CsUHfTe5 (cesium uranium hafnium telluride) (Pmma) | GGA-PBEsol | unit cell volume: 527.5 Å³ | number of atoms in the cell: 16
intermetallic LuDyFe4 (F-43m) | GGA-PBEsol | unit cell volume (24 atoms): 347.5 Å³
CoO (cobalt oxide) (P63/mmc) | r2SCAN+U | unit cell volume (Z = 2): 38.88 Å³ | volume per atom: 9.720 Å³
Nd4NiSi3O13 (P63) | r²SCAN | unit cell volume: 527.9 Å³ | number of atoms in the cell: 42